First-principles data

Formula & Symmetry & Theory & Remark & Result \\
\hline
Sc3MgC & Pmmm & DFT (r2SCAN) & - & convex hull distance ΔE_hull 29 meV/atom; atomisation energy per atom 4.65 eV/atom; electronic density of states at the Fermi level N(EF) 0.45 per eV per atom; γ_band 5.25 mJ/(mol K²); ρ 2.83 g/cm³ \\
Sc3AlO & Pm-3m & DFT (r2SCAN) & - & convex hull distance ΔE_hull 0.0 meV/atom; atomisation energy per atom 5.27 eV/atom; electronic density of states at the Fermi level N(EF) 0.64 per eV per atom; γ_band 7.60 mJ/(mol K²); ρ 3.54 g/cm³ \\
SrHfTe3 & Pnma & r2SCAN+rVV10 & - & convex hull distance ΔE_hull 55 meV/atom; atomisation energy per atom 4.58 eV/atom; electronic density of states at the Fermi level N(EF) 0.03 per eV per atom; γ_band 0.30 mJ/(mol K²); ρ 6.81 g/cm³; formation energy per atom including spin-orbit coupling -1.342 eV/atom \\
Ba2GaNbO6 & Fm-3m & PET-OMAD-S (machine-learned potential) & - & lowest zone-center optical phonon frequency (negative if imaginary) 122.2 cm-1; mean coefficient of linear thermal expansion at T = 300 K 10.33 10⁻⁶/K; mean Gruneisen parameter ⟨γ⟩ (300 K) 1.867; Cp (300 K) 209.5 J/(mol K); entropy at 298.15 K 227.3 J/(mol K) \\
a-W68Y20Al12 & - & DFT (r2SCAN) & a learned potential made the glass; the alloy has partly unmixed & density of states N(EF) 0.72 per eV per atom; unrenormalised electronic heat capacity coefficient 2.0 ×10⁻⁴ k_B/K per atom \\
ScNbMn2 & P4/mmm & PBEsol+DMFT & - & coefficient of the T-linear term in the electronic heat capacity 64.52 mJ/(mol K²) \\
BaNi2Sb4 & Fddd & PBEsol+DMFT at 600 K with a fixed double counting & - & proportion of states on the magnetic ions at the poorer edge of the DMFT band gap, defined as 0 if the gap is absent or set by a broad band 0.00 %; electronic heat capacity coefficient by DMFT 10.15 mJ/(mol K²) \\
Sr6NiRu2O12 & C2/m & r2SCAN+U & - & constant-volume heat capacity at 50 K 82 J/(mol K); constant-volume heat capacity at 100 K 214 J/(mol K); constant-volume heat capacity at 200 K 363 J/(mol K); constant-volume heat capacity at 298 K 430 J/(mol K); constant-volume heat capacity at 600 K 496 J/(mol K); constant-volume heat capacity at 1000 K 512 J/(mol K) \\
Sc3CoPt2 & Cmmm & DFT (r2SCAN) & - & convex hull distance ΔE_hull 2 meV/atom; atomisation energy per atom 5.70 eV/atom; electronic density of states at the Fermi level N(EF) 0.42 per eV per atom; γ_band 5.88 mJ/(mol K²); ρ 9.45 g/cm³; formation energy per atom including spin-orbit coupling -0.995 eV/atom \\
Bi2Sb2S3 & R-3m & r2SCAN+rVV10 & - & convex hull distance ΔE_hull 36 meV/atom; atomisation energy per atom 3.13 eV/atom; electronic density of states at the Fermi level N(EF) 0.03 per eV per atom; γ_band 0.42 mJ/(mol K²); ρ 6.48 g/cm³; formation energy per atom including spin-orbit coupling -0.214 eV/atom \\
ordered Mg0.75Cd0.25Se & Cm & PET-OMAD-S (machine-learned potential) & - & mean coefficient of linear thermal expansion at T = 300 K 3.611 10⁻⁶/K; mean Gruneisen parameter ⟨γ⟩ (300 K) 0.345; Cp (300 K) 46.74 J/(mol K); entropy at 298.15 K 74.44 J/(mol K) \\
Sr2CaAu4Sn3 & P-4m2 & DFT (r2SCAN) & - & convex hull distance ΔE_hull 78 meV/atom; atomisation energy per atom 3.59 eV/atom; electronic density of states at the Fermi level N(EF) 0.45 per eV per atom; γ_band 10.5 mJ/(mol K²); ρ 8.68 g/cm³; formation energy per atom including spin-orbit coupling -0.682 eV/atom \\
ikunolite (Bi4S3) & - & r2SCAN+rVV10 & - & constant-volume heat capacity at 50 K 85.4 J/(mol K); constant-volume heat capacity at 100 K 134.4 J/(mol K); constant-volume heat capacity at 200 K 161.7 J/(mol K); constant-volume heat capacity at 298 K 168.7 J/(mol K); constant-volume heat capacity at 600 K 172.9 J/(mol K); constant-volume heat capacity at 1000 K 174.3 J/(mol K) \\
CuZnF6 & R-3 & DFT (r2SCAN) & - & convex hull distance ΔE_hull 33 meV/atom; atomisation energy per atom 3.11 eV/atom; electronic density of states at the Fermi level N(EF) 0.25 per eV per atom; γ_band 4.72 mJ/(mol K²); ρ 4.34 g/cm³ \\
Nb4Fe3Si5 & Amm2 & DFT (r2SCAN) & - & convex hull distance ΔE_hull 46 meV/atom; atomisation energy per atom 5.78 eV/atom; electronic density of states at the Fermi level N(EF) 0.40 per eV per atom; γ_band 11.4 mJ/(mol K²); ρ 7.05 g/cm³ \\
VTa3 & P4/mmm & PBEsol+DMFT & - & coefficient of the T-linear term in the electronic heat capacity 18.464 mJ/(mol K²) \\